Sc3Ru3SiP2 [No. 189]
functional: r2SCAN
energy above the convex hull: 0.0 meV atom⁻¹
atomization energy per atom: 5.97 eV atom⁻¹
DOS(E_F): 0.27 per eV per atom
Sommerfeld constant without mass enhancement: 5.76 mJ/(mol K²)
mass density: 6.47 g/cm3

Li3WRh4 [No. 139]
functional: r2SCAN
energy above the convex hull: 0.0 meV atom⁻¹
atomization energy per atom: 4.53 eV atom⁻¹
DOS(E_F): 0.33 per eV per atom
Sommerfeld constant without mass enhancement: 6.24 mJ/(mol K²)
mass density: 10.01 g/cm3
formation energy with SOC: -0.219 eV atom⁻¹

ScFeNiSi2 [I-4m2]
functional: r2SCAN
energy above the convex hull: 43 meV atom⁻¹
atomization energy per atom: 5.18 eV atom⁻¹
DOS(E_F): 0.58 per eV per atom
Sommerfeld constant without mass enhancement: 6.85 mJ/(mol K²)
mass density: 5.14 g/cm3

DyMn6Ge6 [No. 191]
functional: r2SCAN
energy above the convex hull: 30 meV atom⁻¹
DOS(E_F): 0.25 per eV per atom
Sommerfeld constant without mass enhancement: 7.7 mJ/(mol K²)
mass density: 8.15 g/cm3
net magnetisation without the 4f contribution: 0.00 μB per formula unit

Au2Si [No. 33]
functional: r2SCAN
energy above the convex hull: 16 meV atom⁻¹
atomization energy per atom: 3.84 eV atom⁻¹
DOS(E_F): 0.25 per eV per atom
Sommerfeld constant without mass enhancement: 1.77 mJ/(mol K²)
mass density: 12.7 g/cm3
formation energy with SOC: -0.024 eV atom⁻¹

AuInSb2 [No. 10]
functional: r2SCAN+rVV10
energy above the convex hull: 86 meV atom⁻¹
atomization energy per atom: 3.07 eV atom⁻¹
DOS(E_F): 0.46 per eV per atom
Sommerfeld constant without mass enhancement: 4.28 mJ/(mol K²)
mass density: 8.87 g/cm3
formation energy with SOC: -0.059 eV atom⁻¹

SrNbIr [No. 129]
functional: r2SCAN
energy above the convex hull: 14 meV atom⁻¹
atomization energy per atom: 5.51 eV atom⁻¹
DOS(E_F): 0.70 per eV per atom
Sommerfeld constant without mass enhancement: 4.92 mJ/(mol K²)
mass density: 8.10 g/cm3
formation energy with SOC: -0.398 eV atom⁻¹

Y6SnSb2 [No. 189]
functional: r2SCAN+rVV10
energy above the convex hull: 33 meV atom⁻¹
atomization energy per atom: 4.80 eV atom⁻¹
DOS(E_F): 0.70 per eV per atom
Sommerfeld constant without mass enhancement: 14.85 mJ/(mol K²)
mass density: 5.81 g/cm3
formation energy with SOC: -0.896 eV atom⁻¹

Sc4NiRu2In [R-3m]
functional: r2SCAN
energy above the convex hull: 82 meV atom⁻¹
atomization energy per atom: 5.01 eV atom⁻¹
DOS(E_F): 0.39 per eV per atom
Sommerfeld constant without mass enhancement: 7.44 mJ/(mol K²)
mass density: 6.60 g/cm3

ScMn6P4 [P-6m2]
functional: r2SCAN
energy above the convex hull: 24 meV atom⁻¹
atomization energy per atom: 4.10 eV atom⁻¹
DOS(E_F): 0.41 per eV per atom
Sommerfeld constant without mass enhancement: 10.6 mJ/(mol K²)
mass density: 5.79 g/cm3

Y4ZnSe2S [P2/m]
functional: r2SCAN
energy above the convex hull: 24 meV atom⁻¹
atomization energy per atom: 4.92 eV atom⁻¹
DOS(E_F): 0.33 per eV per atom
Sommerfeld constant without mass enhancement: 6.24 mJ/(mol K²)
mass density: 5.37 g/cm3

La4Co2Rh [No. 122]
functional: r2SCAN
energy above the convex hull: 166 meV atom⁻¹
atomization energy per atom: 4.51 eV atom⁻¹
DOS(E_F): 0.82 per eV per atom
Sommerfeld constant without mass enhancement: 13.51 mJ/(mol K²)
mass density: 7.52 g/cm3